Computed values

r2SCAN meta-GGA run on a-Ta–Ti–Ni (48 at.% Ta, 31 at.% Ti and 21 at.% Ni) (remark: a learned potential made the glass) finished: density of states at the Fermi level = 0.96 per eV per atom, γ_band = 2.8 ×10⁻⁴ k_B/K per atom
r²SCAN+U run on orthorhombic Ag1 Ni1 O4 Pd1 (Imma) finished: density of states at the Fermi level = 0.16 per eV per atom, bare electronic specific heat coefficient γ = 2.59 mJ/(mol K²), D_calc = 6.86 g/cm3
r2SCAN meta-GGA run on a-Mo–Ni–Nb (56 at.% Mo, 32 at.% Ni and 12 at.% Nb) (remark: a learned potential made the glass) finished: density of states at the Fermi level = 0.88 per eV per atom, γ_band = 2.5 ×10⁻⁴ k_B/K per atom
r2SCAN meta-GGA run on a-Mo–Nb (64 at.% Mo and 36 at.% Nb) (remark: a learned potential made the glass) finished: density of states at the Fermi level = 0.87 per eV per atom, γ_band = 2.4 ×10⁻⁴ k_B/K per atom
r2SCAN meta-GGA run on Mn2ZnGa (I4/mmm) finished: density of states at the Fermi level = 0.46 per eV per atom, bare electronic specific heat coefficient γ = 4.28 mJ/(mol K²), D_calc = 7.24 g/cm3
r2SCAN meta-GGA run on a-Mg–Ag–Cu (70 at.% Mg, 15 at.% Ag and 15 at.% Cu) (remark: a learned potential made the glass) finished: density of states at the Fermi level = 0.26 per eV per atom, γ_band = 0.72 ×10⁻⁴ k_B/K per atom
r2SCAN meta-GGA run on rhombohedral Fr2 O12 Po3 Ta1 (R3̄m) finished: density of states at the Fermi level = 0.18 per eV per atom, bare electronic specific heat coefficient γ = 7.6 mJ/(mol K²), D_calc = 7.67 g/cm3, SOC-corrected formation energy = -1.320 eV per atom, DOS at E_F with SOC = 0.19 per eV per atom
r2SCAN meta-GGA run on a-Ta–Ni (78 at.% Ta and 22 at.% Ni) (remark: a learned potential made the glass; some cells are partly ordered) finished: density of states at the Fermi level = 0.84 per eV per atom, γ_band = 2.4 ×10⁻⁴ k_B/K per atom